crystal  symmetry  system  functional  remark  Seebeck coefficient at 300 K (doping 1e+18 per cm³) [μV/K]  Seebeck coefficient at 300 K (doping 1e+19 per cm³) [μV/K]  Seebeck coefficient at 300 K (doping 1e+20 per cm³) [μV/K]  Seebeck coefficient at 300 K (doping 1e+21 per cm³) [μV/K]
tetragonal Cu$_{4}$TiTe$_{4}$  I$\bar{4}$2m  holes  r2SCAN + SOC  The undoped crystal's own electrons and holes change the coefficient by 10 μV/K or more up to 10¹⁹ per cm³ at 900 K, and the second set's often at heavier doping and lower temperature too. Those values hang on the gap, and on giving electrons and holes the same relaxation time. r2SCAN usually makes a gap too narrow. HSE06 gives these bands a gap of 1.47 eV  602  406  227  101